Computed values

vdW-DF-cx gives Ag3Ir in Pm-3m (remark: doubtful: it includes the strain energy of another functional's geometry) a ΔE_mix vs. Fm-3m Ir and Fm-3m Ag of 433.3 meV/atom.